Calculated properties

In4 Pd2 Zn1 (R-3m, no. 166) by r2SCAN → intraband plasma frequency 7.18 eV, rms band velocity at the Fermi level 10.4 ×10⁵ m/s, interconnect figure of merit ρλ 10.3 ×10⁻¹⁶ Ω m², plasma frequency along the direction where it is lowest 6.56 eV, largest principal plasma frequency 7.47 eV, electrical resistivity times electron mean free path (ρ·λ) for transport along the best axis 9.65 ×10⁻¹⁶ Ω m²
EuCd2Sb2 (P-3m1) by r2SCAN+rVV10 → mean Bader charge on europium atoms 1.34 e, mean Bader charge on cadmium atoms 0.34 e, mean Bader charge on antimony atoms -1.01 e
La2 O6 Rh1 Y1 (P21/c, no. 14), La on the Y site (La_Y), in the growth that favours it most by r2SCAN with HSE06 band edges → defect formation energy E^f for a mid-gap Fermi level 0.97 eV
Sr2Ta2O7 (strontium pyrotantalate) (Cmc21, no. 36) by r2SCAN → density 7.00 g/cm^3, formation energy ΔEcp relative to the most competing phases -11 meV atom⁻¹, cohesive energy 6.91 eV/atom
Ir3 Mg2 Zr1 (Cmmm, no. 65) by r2SCAN → bulk elastic modulus 176 GPa
ZnOsF6 (R-3), Bi substituting for Os, 1 in 4 by r2SCAN+D3(BJ)-ATM → D(E) averaged from about 0.4 eV below to about 0.4 eV above EF 0.153 states/eV per atom, spin polarization P close to the Fermi level -99.97 %, net magnetic moment of the simulation cell (spin only) 7 Bohr magnetons, largest local magnetic moment (spin contribution) 1.355 Bohr magnetons
Ca6 Mg23 (Fm-3m, no. 225) by r2SCAN → mean Bader charge on calcium atoms 1.26 e, mean Bader charge on magnesium atoms -0.33 e
Mn8 Si1 V7 (Pm-3m, no. 221) by r2SCAN → E_form -0.27 eV/atom